{"compound": "Pd3PtSb4", "space_group": "C2/m", "method": "OFR2", "net moment per formula unit [μB]": 0.00}
{"compound": "Na3Os4O12", "space_group": "Im-3", "method": "r2SCAN+rVV10", "net moment per formula unit [μB]": 0.00}
{"compound": "PbTiF6", "space_group": "R-3m", "method": "r2SCAN", "net moment per formula unit [μB]": 0.00}
{"compound": "ZrSi4", "space_group": "Cmcm", "method": "r2SCAN", "net moment per formula unit [μB]": 0.00}